At the r2SCAN+U level, MoZrO$_4$ in I4$_1$/amd shows a m$_h$ (∥ ab) of 2.4 m_e and a c-axis hole mass m$_h$,c of 1.6 m_e.

According to r2SCAN meta-GGA, SrCuSe$_2$O$_8$ in P$\bar{1}$ has an effective mass of holes at 16° to the b-axis of 12 m_e and a hole band mass in a direction inclined at 18° to [100] of 22 m_e.

According to r2SCAN+U, MgCo3O(PO4)3 in P-1 has a hole band mass in a direction inclined at 2° to [100] of 5.1 m_e and a hole effective mass at 12° from [011] of 38 m_e.

According to r2SCAN+rVV10, LaBaKBr$_6$ in P$\bar{3}$1c has a m$_h$ (∥ ab) of 9.6 m_e and a c-axis hole mass m$_h$,c of 1.9 m_e.

According to r2SCAN+rVV10, HgPbBr$_4$ in C2/m has an out-of-plane hole effective mass (⊥ ab) of 0.90 m_e, a hole effective mass along b of 1.7 m_e and an effective hole mass parallel to a of 2.0 m_e.

According to r2SCAN+rVV10, PdS$_2$O$_5$ in Cmcm has a c-axis hole mass m$_h$,c of 0.44 m_e, a hole effective mass along b of 29 m_e and an effective hole mass parallel to a of 30 m_e.

According to r2SCAN+U, Mo$_2$CrRbO$_8$ in P$\bar{3}$m1 has a m$_h$ (∥ ab) of 3.3 m_e.

At the r2SCAN meta-GGA level, Ti3W2O12 in Pbcn shows a c-axis hole mass m$_h$,c of 3.3 m_e, a hole effective mass along b of 3.3 m_e and an effective hole mass parallel to a of 8.2 m_e.

At the r2SCAN+rVV10 level, cadmium telluride (CdTe) in Pbca shows an effective hole mass parallel to a of 0.24 m_e, a hole effective mass along b of 1.1 m_e and a c-axis hole mass m$_h$,c of 1.3 m_e. In experiments on CdTe (zincblende, F-43m), the hole mass is 0.66 m_e (77 K) and the hole mass is 0.75 m_e (300 K).

At the r2SCAN meta-GGA level, TiCuSrSe$_3$ in Cmcm shows an effective hole mass parallel to a of 1.4 m_e, a c-axis hole mass m$_h$,c of 4.5 m_e and a hole effective mass along b of 7.1 m_e.

At the r2SCAN+rVV10 level, Na3Y2ScSe6 in C2/m shows a hole effective mass along b of 0.51 m_e, an effective hole mass parallel to a of 0.51 m_e and an out-of-plane hole effective mass (⊥ ab) of 3.4 m_e.

At the r2SCAN+U level, CrMn$_2$O$_4$ in C2/c shows a hole effective mass along b of 2.3 m_e, an effective mass of holes at 9° to the ab-plane normal of 2.5 m_e and a hole band mass in a direction inclined at 9° to [100] of 16 m_e.

At the r2SCAN meta-GGA level, RhNa$_2$KF$_6$ in P2$_1$/c shows a hole band mass in a direction inclined at 3° to [100] of 16 m_e.

According to r2SCAN+U, VPO4·H2O in C2/c has an effective mass of holes at 7° to the ab-plane normal of 12 m_e, a hole effective mass along b of 14 m_e and a hole band mass in a direction inclined at 7° to [100] of 17 m_e.

According to r2SCAN+rVV10, GaH$_2$P$_3$O$_{10}$·2H$_2$O in P2/c has an effective mass of holes at 2° to the ab-plane normal of 4.1 m_e, a hole effective mass along b of 7.0 m_e and a hole band mass in a direction inclined at 2° to [100] of 11 m_e.

At the r2SCAN meta-GGA level, SrCaSi in P4/nmm shows a m$_h$ (∥ ab) of 0.71 m_e and a c-axis hole mass m$_h$,c of 3.4 m_e.